* CrRuO4 in I4_1md, no. 109: r2SCAN+U degree of spin polarisation at the Fermi energy 100 %